First-principles data

r²SCAN predicts that CuAsF6 in P-31c has a mean electron mass of 0.59 m_e.
r2SCAN+U gives BaNiB2O5 in P1 a mean electron mass of 28.00 m_e.
r²SCAN predicts that NpAgKS3 in Cmcm has a mean electron mass of 4.10 m_e.
r2SCAN+rVV10 gives C6H5F in P43212 a mean electron mass of 3.50 m_e.
r2SCAN+rVV10 predicts that ordered Cs0.5Rb1.5AuP in Pm has a mean electron mass of 0.37 m_e.
r2SCAN+D3(BJ)-ATM predicts that Zn2Hg2BeTe5 in R3m has a mean electron mass of 0.07 m_e.
r²SCAN predicts that GaIrS in Pmn21 has a mean electron mass of 0.57 m_e.
r²SCAN gives ordered Mg0.5Cd0.5In2S4 in R3m a mean electron mass of 0.16 m_e.
LDA gives fcc Ar a mean electron mass of 0.50 m_e. When it is measured, the electron mass is 0.5 m_e (solid, from Wannier series of Xe impurity, impurity exciton spectra).
r²SCAN gives CrAgS2 in R-3m a mean electron mass of 0.65 m_e.
r2SCAN+rVV10 gives CsSrVS4 in P21/m a mean electron mass of 2.30 m_e.
r²SCAN predicts that CaAg2ZrF8 in I-4 has a mean electron mass of 0.66 m_e.
r²SCAN predicts that LaBO3 in Ama2 has a mean electron mass of 1.30 m_e.
r2SCAN+rVV10 gives YbKFr2Cl6 in Fm-3m a mean electron mass of 33.00 m_e.
r²SCAN predicts that Na2GeTeS4 in I-4 has a mean electron mass of 1.30 m_e.
r²SCAN gives YLa3O8 in Cm a mean electron mass of 1.40 m_e.
r2SCAN+rVV10 gives CdTe in R-3m a mean electron mass of 0.18 m_e. When CdTe (F-43m) is measured, the electron mass is 0.11 m_e (density-of-states).
r2SCAN+rVV10 gives InGdI in P-3m1 a mean electron mass of 0.75 m_e.
r2SCAN+rVV10 predicts that TlThTe2Br in P21/m has a mean electron mass of 1.10 m_e.
r2SCAN+rVV10 gives SnON in C2/m a mean electron mass of 0.80 m_e.
r2SCAN+U predicts that PaMn4Li3O12 in Im-3 has a mean electron mass of 1.00 m_e.
LDA gives AlKS3 in Cmc21 a mean electron mass of 0.30 m_e.
r²SCAN gives PuScPbO6 in P-31c a mean electron mass of 9.10 m_e.
r²SCAN predicts that ordered Na0.5Li0.5Cl in P4/mmm has a mean electron mass of 0.45 m_e.
AK13 predicts that SnZr2S6 in P-3m1 ((0001)-plane biaxial strain: -1.2%) has a mean electron mass of 0.78 m_e.
optB88-vdW gives TiSnO3 in P21/m (remark: doubtful) a mean electron mass of 3.10 m_e.
r²SCAN predicts that VUNaO6 in P21/c has a mean electron mass of 7.00 m_e.
r²SCAN gives Mn2BaAsP in I4mm a mean electron mass of 0.36 m_e.
r²SCAN gives PbHf(AsO4)2 in C2/m a mean electron mass of 0.71 m_e.
GLLB-SC gives CdPbSe2 in P63mc (remark: doubtful) a mean electron mass of 0.31 m_e.
r²SCAN predicts that HfGa2MgO6 in R3 has a mean electron mass of 0.39 m_e.
r²SCAN gives ordered Ge0.9Si0.1 in I-4 a mean electron mass of 0.13 m_e.